Computed values

Within r2SCAN, Ca$_3$Ir$_2$Si$_3$ (Cmcm) is found to have an Ir 5d orbital occupancy per atom of 8.3, a DOS-weighted average of E − E$_F$ over occupied Ir 5d states of -3.10 eV, a Si 3p orbital occupancy per atom of 3.2 and a DOS-weighted average of E − E$_F$ over occupied Si 3p states of -2.94 eV.
Within r2SCAN, ZnGe$_2$P (Pmm2) is found to have a ⟨V$_{Bader}$⟩(Zn) of 16.4 Å3, a ⟨V$_{Bader}$⟩(Ge) of 21.8 Å3 and a ⟨V$_{Bader}$⟩(P) of 24.0 Å3.
the MnCo$_2$(001) surface (Cmcm) (3.9 Å film) was studied in HSE06, where its calculated electronic band gap equals 0.0 eV.
6H-SiC (0001) covered by Er$_5$Ga$_3$ was studied in r2SCAN, where its interfacial energy equals 1.08 J m-2.
La3RhIrPdSn3 (P-6) was studied in r2SCAN, where its L* equals 76, its CIELAB red-green coordinate a* equals 4, its yellowness (b*) equals 2 and its C*$_{ab}$ equals 4.
BaSnO$_2$ (P2$_1$/c) (at 300 K) was studied in r2SCAN, where its median mean free path Λ of thermal energy carriers equals 14 nm, its median group speed of heat-conducting phonon modes equals 2.0 km/s and its κ-weighted median phonon relaxation time equals 6.6 ps.
Within r²SCAN+rVV10, hcp Tl (10$\bar{1}$0) on top of orthorhombic Co$_2$Si (100) is found to have a work of separation of 2.16 J m-2, a minimum interfacial distance of 2.62 Å and a contact potential difference of -0.41 eV.
Within rVV10, tetrafluoromethane phase II (at 2 GPa) (remark: doubtful) is found to have a harmonic average of the effective mass of holes over crystal directions of 6.120 m_0.
Hf$_2$CuAl (Amm2) was studied in r2SCAN, where its Hf-5d N(E$_F$) per eV per Hf atom equals 1.23, its Cu-3d N(E$_F$) per eV per Cu atom equals 0.21 and its Al-3p N(E$_F$) per eV per Al atom equals 0.33.
cubic Ge (100) on top of emplectite BiCuS$_2$ (001) was studied in r²SCAN+rVV10, where its work of separation equals 1.02 J m-2, its minimum interfacial distance equals 2.38 Å and its dipole-induced potential shift at the interface equals -0.0834 eV.
fluorite-type NiSi$_2$ (110) on top of pyrochlore La$_2$Zr$_2$O$_7$ (110) was studied in r²SCAN+rVV10, where its minimum interfacial distance equals 1.68 Å and its dipole-induced potential shift at the interface equals 1.84 eV.
Within r2SCAN, YCo2SnC (Cmcm) is found to have a reflectivity at 450 nm of 45 %, a reflectivity at 550 nm of 49 %, a reflectivity at 633 nm of 50 % and a reflectivity at 650 nm of 52 %.